[DFT-PBEsol] Zn₂Au₄Ce (I4/mmm): unit cell volume = 254.0 Å³, number of atoms in the cell = 14, volume per atom = 18.14 Å³
[MACE-MPA-0 (machine-learned potential)] CdMg₃O₄ (C2/m): unit cell volume = 170.8 Å³, number of formula units Z = 2
[rev-vdW-DF2] Sn₃PbSe₄ (Pm): unit cell volume = 218.5 Å³, number of atoms in the cell = 8
[r²SCAN+rVV10] Ba₅Se₄Br (Immm): unit cell volume (Z = 2) = 715.2 Å³
[PET-OMat-S (machine-learned potential)] CoCu3AgCd3 (P4mm) (remark: not the ground state): unit cell volume (8 atoms) = 125.7 Å³, volume per atom = 15.71 Å³
[DFT-PBE] cubic Co₃O₄ (remark: doubtful): unit cell volume = 519.7 Å³, number of atoms in the cell = 56
[DFT (r2SCAN)] KTiS2 (P63/mmc): unit cell volume = 167.5 Å³, number of atoms in the cell = 8, volume per atom = 20.94 Å³
[DFT-PBE] SnNiAg₂ (F4̄3m): unit cell volume (16 atoms) = 275.7 Å³
[DFT-PBEsol] PdNiSi2 (Pmn21): unit cell volume (Z = 2) = 106.1 Å³, volume per atom = 13.26 Å³
[DFT (r2SCAN)] Al₃Mo₂ (Fdd2): unit cell volume (Z = 8) = 598.2 Å³
[optPBE-vdW] Mn₂TaP₂ (I4/mmm): unit cell volume (Z = 2) = 127.9 Å³, volume per atom = 12.79 Å³
[MACE-MPA-0 (machine-learned potential)] Al₃Cu₂Pt (P4/mmm): unit cell volume = 82.31 Å³, number of formula units Z = 1
[DFT (r2SCAN)] GaCo₄Mn₃ (I4/mmm): unit cell volume (16 atoms) = 183.2 Å³
[hybrid DFT (HSE06)] TaGeP (P4/nmm): unit cell volume (Z = 2) = 94.64 Å³
[r²SCAN+SOC] AlOsMoLi (F4̄3m): unit cell volume (16 atoms) = 220.2 Å³
[DFT (LDA)] FeZrAs (P6̄2m): unit cell volume (Z = 3) = 129.7 Å³